Computed values

Calculations on the point defect W(Mo)⁰ (next to 12 Al) in ordered W0.5Mo1.5CuAl5 (Cmmm) (32-atom host supercell, chemical potentials taken from the elemental phases) with r2SCAN+SOC yield an E_f of 0.65 eV.
With r2SCAN meta-GGA, we obtain for a (110) slab of WVHf (Imma) a surface energy of 2.80 J/m².
With r2SCAN+rVV10, we obtain for Y2Ca2O5 (R-3m) a shear modulus of 63 GPa and a Young's modulus E of 164 GPa.
With r2SCAN meta-GGA, we obtain for AgSiF6 (P-1) (600 K) a phonon thermal conductivity in the a direction inside one 100 nm grain of 1.8 W/(m·K), a lattice thermal conductivity along the b axis within a single 100 nm grain of 1.3 W/(m·K) and a lattice contribution to the thermal conductivity along c within one grain of size 100 nm of 2.0 W/(m·K).
Calculations on MgZnGa2 (Cmcm) with r2SCAN meta-GGA yield a mean atoms-in-molecules (AIM) charge on Mg of 1.56 e, a mean atoms-in-molecules (AIM) charge on Zn of -0.37 e and a mean atoms-in-molecules (AIM) charge on Ga of -0.59 e.
Calculations on Ni2TlS3 (R-3m) with r2SCAN shifted to the HSE06 gap yield a refractive index for 589 nm light polarised normal to the c axis of 4.33 and a refractive index for 589 nm light polarised parallel to the c-axis of 4.42.
With r2SCAN meta-GGA, we obtain for Rh5Y2P2 (P4/mmm) a bulk modulus B of 159 GPa.
Calculations on a (001) slab of Nb7Se12 (C2/m) (terminated by 3 Se over 3 Nb, 3 Se and Nb) with r2SCAN+rVV10 yield a surface energy of 0.21 J/m².
Calculations on PdNi8Sc3 (R3m) with r2SCAN + SOC yield a magnetic polarization J (spin only) of 0.13 T.
Calculations on C24H30CdN4O10S2 (C2) with r2SCAN+rVV10 yield a C46 of 1.8 GPa.
Calculations on PdCd2Rb2Cl8 (C2/m) with HSE06 hybrid DFT yield a calculated direct gap Eg^dir of 3.39 eV and a calculated Eg (with SOC) of 3.33 eV.
With r2SCAN meta-GGA, we obtain for Li2B6O9F2 (Cc) an E_hull of 0.0 meV per atom, a crystal binding energy relative to isolated atoms of 6.24 eV atom⁻¹ and a calculated density of 2.22 g/cm³.